Computed values

r²SCAN+U gives CuCo$_2$(PO$_4$)$_2$ (P$\bar{1}$) (temperature: 300 K) a cubic forces at classical thermal displacements percent of harmonic of 14, a four phonon percent of heat carrying phonons scattering of 6 and a tunnelling percent of conductivity of 3.
r²SCAN+rVV10 gives Mn$_2$VSe$_6$ (C2/m) (temperature: 600 K) a cubic forces at classical thermal displacements percent of harmonic of 29, a four phonon percent of heat carrying phonons scattering of 17 and a tunnelling percent of conductivity of 7.
r2SCAN gives MgInRhO$_4$ (P4$_1$22) (temperature: 300 K) a cubic forces at classical thermal displacements percent of harmonic of 16, a four phonon percent of heat carrying phonons scattering of 3 and a tunnelling percent of conductivity of 1.
r2SCAN gives Ba$_2$CaUO$_6$ (P2$_1$/c) (temperature: 300 K) a cubic forces at classical thermal displacements percent of harmonic of 14, a four phonon percent of heat carrying phonons scattering of 22 and a tunnelling percent of conductivity of 24.
r²SCAN+rVV10 gives Sr$_2$MgBiSb (Cmc2$_1$) (temperature: 600 K) a cubic forces at classical thermal displacements percent of harmonic of 27, a four phonon percent of heat carrying phonons scattering of 11 and a tunnelling percent of conductivity of 11.
r2SCAN gives zircon-type dysprosium orthovanadate (temperature: 600 K) a cubic forces at classical thermal displacements percent of harmonic of 19, a four phonon percent of heat carrying phonons scattering of 12 and a tunnelling percent of conductivity of 12.
r²SCAN+U predicts that CoMn(PO$_4$)$_2$ (P2$_1$/m) (temperature: 300 K) has a cubic forces at classical thermal displacements percent of harmonic of 14, a four phonon percent of heat carrying phonons scattering of 6 and a tunnelling percent of conductivity of 6.
r2SCAN gives Dy$_4$B$_6$O$_{15}$ (C2/c) (temperature: 600 K) a cubic forces at classical thermal displacements percent of harmonic of 16, a four phonon percent of heat carrying phonons scattering of 9 and a tunnelling percent of conductivity of 36.
r2SCAN predicts that MnRh2Te2Se2 (C2/m) (at 600 K) has a cubic forces at classical thermal displacements percent of harmonic of 27, a four phonon percent of heat carrying phonons scattering of 11 and a tunnelling percent of conductivity of 11.
r2SCAN gives LaInTeO6 (P-31c) (at 600 K) a cubic forces at classical thermal displacements percent of harmonic of 19, a four phonon percent of heat carrying phonons scattering of 8 and a tunnelling percent of conductivity of 13.
r2SCAN gives LaPtSbO$_6$ (P312) (temperature: 300 K) a cubic forces at classical thermal displacements percent of harmonic of 13, a four phonon percent of heat carrying phonons scattering of 4 and a tunnelling percent of conductivity of 1.
r²SCAN+rVV10 predicts that chalcopyrite CdSiSb$_2$ (temperature: 300 K) has a cubic forces at classical thermal displacements percent of harmonic of 19, a four phonon percent of heat carrying phonons scattering of 20 and a tunnelling percent of conductivity of 2.